At the PBEsol+DMFT level, Ti4GeC2S (P-6m2) shows a linear specific heat coefficient γ of 9.248 mJ/(mol K²).

At the DFT-PBEsol level, Mg3Ga (Pm-3m) shows a softest optical mode frequency at q = 0 (negative if unstable) of 135.5 cm^-1, a coefficient of linear expansion at 300 K averaged over the three principal axes of 26.05 10⁻⁶/K, a mode-averaged Grüneisen parameter at T = 300 K of 1.775, a constant-pressure heat capacity (Cp) at 300 K of 99.28 J/(mol K) and a third-law entropy at 298.15 K of 137.48 J/(mol K).

According to r²SCAN+U+rVV10, CsRb2CrCl8 (P2/m) has a formation energy relative to the convex hull of 87 meV/atom, a N(EF) of 0.52 per eV per atom, a bare Sommerfeld coefficient of 14.9 mJ/(mol K²) and a density ρ of 3.19 g/cm^3.

At the DFT (r2SCAN) level, Sc2Pt4GaAl (P4/mmm) shows a formation energy relative to the convex hull of 92 meV/atom, an atomisation energy per atom of 5.75 eV per atom, a N(EF) of 0.41 per eV per atom, a bare Sommerfeld coefficient of 7.76 mJ/(mol K²), a density ρ of 12.51 g/cm^3 and a ΔHf (incl. SOC) of -1.065 eV per atom.

According to DFT (r2SCAN), CaCuIn (Pnma) has a formation energy relative to the convex hull of 30 meV/atom, an atomisation energy per atom of 3.16 eV per atom, a N(EF) of 0.37 per eV per atom, a bare Sommerfeld coefficient of 2.58 mJ/(mol K²) and a density ρ of 5.48 g/cm^3.

According to r²SCAN+rVV10, Ba3Ca2Bi3 (P6_3/mcm) has a formation energy relative to the convex hull of 56 meV/atom, an atomisation energy per atom of 3.41 eV per atom, a N(EF) of 0.009 per eV per atom, a bare Sommerfeld coefficient of 0.16 mJ/(mol K²), a density ρ of 5.97 g/cm^3 and a ΔHf (incl. SOC) of -1.046 eV per atom.

According to DFT (r2SCAN), Li3Ni4Ge4 (I-43m) has a formation energy relative to the convex hull of 33 meV/atom, an atomisation energy per atom of 3.85 eV per atom, a N(EF) of 0.36 per eV per atom, a bare Sommerfeld coefficient of 9.3 mJ/(mol K²) and a density ρ of 5.22 g/cm^3.

According to DFT (r2SCAN), Ag14ZnSn (Amm2) has a formation energy relative to the convex hull of 21 meV/atom, an atomisation energy per atom of 2.79 eV per atom, a N(EF) of 0.29 per eV per atom, a bare Sommerfeld coefficient of 10.9 mJ/(mol K²), a density ρ of 10.05 g/cm^3 and a ΔHf (incl. SOC) of 0.015 eV per atom.

According to PBEsol+DMFT, TaCoNiAl (F-43m) (1 + 1 superlattice) has a linear specific heat coefficient γ of 12.888 mJ/(mol K²).

At the PET-OMAD-S (machine-learned potential) level, ordered Sc0.5Al0.5N (R-3m) shows a softest optical mode frequency at q = 0 (negative if unstable) of 161.9 cm^-1, a coefficient of linear expansion at 300 K averaged over the three principal axes of 8.016 10⁻⁶/K, an α⊥c(300 K) of 9.113 10⁻⁶/K, a linear expansion coefficient α∥c at 300 K of 5.823 10⁻⁶/K, a mode-averaged Grüneisen parameter at T = 300 K of 1.750 and a constant-pressure heat capacity (Cp) at 300 K of 36.28 J/(mol K).

According to DFT (r2SCAN), Pd3PtAg4 (Immm) has a formation energy relative to the convex hull of 48 meV/atom, an atomisation energy per atom of 3.71 eV per atom, a N(EF) of 0.47 per eV per atom, a bare Sommerfeld coefficient of 8.80 mJ/(mol K²), a density ρ of 12.18 g/cm^3 and a ΔHf (incl. SOC) of -0.025 eV per atom.

At the DFT (r2SCAN) level, LaMgSn (I4/mmm) shows a formation energy relative to the convex hull of 0.0 meV/atom, an atomisation energy per atom of 3.67 eV per atom, a N(EF) of 0.54 per eV per atom, a bare Sommerfeld coefficient of 3.84 mJ/(mol K²), a density ρ of 5.38 g/cm^3 and a ΔHf (incl. SOC) of -0.710 eV per atom.